First-principles data

Within HSE06 + spin-orbit coupling, holes in KLuS2 (space group R-3m) is found to have a maximum S²σ/τ at 300 K of 7.1 ×10¹⁰ W/(m K² s), a maximum S²σ/τ at 600 K of 20 ×10¹⁰ W/(m K² s) and a maximum S²σ/τ at 900 K of 34 ×10¹⁰ W/(m K² s).

Within r2SCAN + spin-orbit coupling, holes in Na3AgO2 (space group Ibam, No. 72) is found to have a peak thermoelectric power factor per relaxation time at 300 K for a thermopower magnitude of 100 μV/K or more of 7.1 ×10¹⁰ W/(m K² s).

Holes in Ag2CdSnTe4 (space group I-42m, No. 121) was studied in HSE06 + spin-orbit coupling, where its maximum S²σ/τ at 300 K equals 4.9 ×10¹⁰ W/(m K² s), its maximum S²σ/τ at 600 K equals 15 ×10¹⁰ W/(m K² s) and its maximum S²σ/τ at 900 K equals 30 ×10¹⁰ W/(m K² s).

Electron carriers in ordered Mg0.5Cd0.5Te (space group P3m1, No. 156) was studied in HSE06 + spin-orbit coupling, where its maximum S²σ/τ at 300 K equals 1.5 ×10¹⁰ W/(m K² s), its maximum S²σ/τ at 600 K equals 4.1 ×10¹⁰ W/(m K² s) and its maximum S²σ/τ at 900 K equals 7.4 ×10¹⁰ W/(m K² s).

Within HSE06 + spin-orbit coupling, holes in NaMgSb (space group P4/nmm, No. 129) is found to have a peak thermoelectric power factor per relaxation time at 300 K for a thermopower magnitude of 100 μV/K or more of 12 ×10¹⁰ W/(m K² s).

Within HSE06 + spin-orbit coupling, electron carriers in BaSnSi3O9 (space group P-6c2, No. 188) is found to have a maximum S²σ/τ at 300 K of 3.0 ×10¹⁰ W/(m K² s), a maximum S²σ/τ at 600 K of 8.0 ×10¹⁰ W/(m K² s) and a maximum S²σ/τ at 900 K of 15 ×10¹⁰ W/(m K² s).

Electron carriers in Ag2CdGeTe4 (space group I-4, No. 82) was studied in r2SCAN + spin-orbit coupling (remark: The undoped crystal's own electrons and holes change the coefficient by 10 μV/K or more up to 10¹⁸ per cm³ at 600 K and up to 10¹⁹ at 900 K, and the second set's often at heavier doping and lower temperature too. Those values hang on the gap, and on giving electrons and holes the same relaxation time. r2SCAN usually makes a gap too narrow. HSE06 gives these bands a gap of 0.61 eV), where its peak thermoelectric power factor per relaxation time at 300 K for a thermopower magnitude of 100 μV/K or more equals 3.9 ×10¹⁰ W/(m K² s).

Within r2SCAN + spin-orbit coupling, electrons in Sr3Te4O11 (space group P-1) is found to have a maximum S²σ/τ at 300 K of 6.9 ×10¹⁰ W/(m K² s), a maximum S²σ/τ at 600 K of 7.6 ×10¹⁰ W/(m K² s) and a maximum S²σ/τ at 900 K of 7.4 ×10¹⁰ W/(m K² s).

Within r2SCAN + spin-orbit coupling, electrons in BeZnGe2As4 (space group I-4) (remark: The undoped crystal's own electrons and holes change the coefficient by 10 μV/K or more up to 10¹⁸ per cm³ at 900 K, and the second set's often at heavier doping and lower temperature too. Those values hang on the gap, and on giving electrons and holes the same relaxation time. r2SCAN usually makes a gap too narrow. HSE06 gives these bands a gap of 1.20 eV) is found to have a maximum S²σ/τ at 300 K of 16 ×10¹⁰ W/(m K² s), a maximum S²σ/τ at 600 K of 53 ×10¹⁰ W/(m K² s) and a maximum S²σ/τ at 900 K of 96 ×10¹⁰ W/(m K² s).

Electrons in Cs3PtH5 (space group P4/mbm) was studied in r2SCAN + spin-orbit coupling, where its maximum S²σ/τ at 300 K equals 8.6 ×10¹⁰ W/(m K² s), its maximum S²σ/τ at 600 K equals 22 ×10¹⁰ W/(m K² s) and its maximum S²σ/τ at 900 K equals 34 ×10¹⁰ W/(m K² s).

Electron carriers in LaAgOS (space group P4/nmm, No. 129) was studied in HSE06 + spin-orbit coupling, where its maximum S²σ/τ at 300 K equals 2.4 ×10¹⁰ W/(m K² s), its maximum S²σ/τ at 600 K equals 6.2 ×10¹⁰ W/(m K² s) and its maximum S²σ/τ at 900 K equals 10 ×10¹⁰ W/(m K² s).

Within HSE06 + spin-orbit coupling, electrons in La3AuSnS7 (space group P63) is found to have a maximum S²σ/τ at 300 K of 8.6 ×10¹⁰ W/(m K² s), a maximum S²σ/τ at 600 K of 18 ×10¹⁰ W/(m K² s) and a maximum S²σ/τ at 900 K of 22 ×10¹⁰ W/(m K² s).